Calculated properties

Formula, Space group, Theory, Result
potassium cobalt oxide (K₂Co₃O₆), "C2, #5", r²SCAN+U shifted to the HSE06 gap, "RI (λ = 589 nm, ⊥ ab plane) 2.12; 589 nm refractive index along an indicatrix axis inclined at 26° to b 2.58; n(589 nm) at 26° from the a axis 2.60"
SrCr₃O(PO₄)₃, "P2₁/m, #11", r²SCAN+U shifted to the HSE06 gap, "refractive index (589 nm, 3° from c) 1.79; refractive index n_b at 589 nm 1.82; refractive index at 589 nm nearly parallel to a* 1.83"
copper indium zirconium sulfide (CuInZrS₃), "P2₁/m, #11", r²SCAN shifted to the HSE06 gap, "n(589 nm) at 28° from the a axis 3.20; refractive index n_b at 589 nm 3.41; refractive index (589 nm, 51° from c) 3.60"
CsAu₂AsSe₄, "I222, #23", r²SCAN+rVV10 shifted to the HSE06 gap, "n (E ∥ a, λ = 589 nm) 3.21; refractive index n_b at 589 nm 3.42; refractive index at 589 nm for light polarized along c 2.95"
C28H24CoN4O10, P-1, r²SCAN+rVV10 shifted to the HSE06 gap, "n(589 nm) at 30° from the a axis 1.59; 589 nm refractive index along an indicatrix axis inclined at 26° to b 1.82; refractive index (589 nm, 31° from c) 2.42"
Ba4CaTe5, R-3m, r²SCAN+rVV10 shifted to the HSE06 gap, ordinary refractive index at 589 nm 2.56; refractive index at 589 nm for light polarized along c 2.57
silver palladium fluoride (Ag₅PdF₈), "I4̄, #82", r²SCAN shifted to the HSE06 gap, ordinary refractive index at 589 nm 0.88; refractive index at 589 nm for light polarized along c 1.18
Rb2TlSbF6, R3, r²SCAN shifted to the HSE06 gap+SOC, ordinary refractive index at 589 nm 1.68; refractive index at 589 nm for light polarized along c 1.65
PtO₂(O₂), "C2/m, #12", r²SCAN+rVV10 shifted to the HSE06 gap, "n (λ = 589 nm, E nearly ⊥ ab) 1.98; n(589 nm) at 5° from the a axis 2.34; 589 nm refractive index along an indicatrix axis inclined at 5° to b 2.35"
Rb₂SnI₃Br, "Immm, #71", r²SCAN+rVV10 shifted to the HSE06 gap, "n (E ∥ a, λ = 589 nm) 2.22; refractive index n_b at 589 nm 2.49; refractive index at 589 nm for light polarized along c 2.20"
K2Cu2NpS4, C2/m, r²SCAN shifted to the HSE06 gap, "n (λ = 589 nm, E nearly ⊥ ab) 2.41; refractive index n_b at 589 nm 2.89; n(589 nm) at 5° from the a axis 3.52"
NH₄TlCl₄, "I4₁/a, #88", r²SCAN+rVV10 shifted to the HSE06 gap, ordinary refractive index at 589 nm 1.84; refractive index at 589 nm for light polarized along c 1.82
cesium magnesium hydride (Cs₂MgH₄), "Pnma, #62", r²SCAN shifted to the HSE06 gap, "n (E ∥ a, λ = 589 nm) 1.72; refractive index n_b at 589 nm 1.71; refractive index at 589 nm for light polarized along c 1.71"
Hf2ON2, P1, r²SCAN shifted to the HSE06 gap, "refractive index (589 nm, 4° from c) 2.56; refractive index at 589 nm normal to the bc plane 2.57; 589 nm refractive index along an indicatrix axis inclined at 16° to b 2.58"
rubidium zinc scandium chloride (RbZnScCl₆), "P3̄1c, #163", r²SCAN+rVV10 shifted to the HSE06 gap, ordinary refractive index at 589 nm 1.74; refractive index at 589 nm for light polarized along c 1.71
Cu₁₂Mo₃O₁₆(SO₄)₅, "Pm, #6", r²SCAN shifted to the HSE06 gap, "refractive index at 589 nm nearly parallel to a* 1.98; refractive index (589 nm, 17° from c) 2.05; 589 nm refractive index along an indicatrix axis inclined at 16° to b 2.05"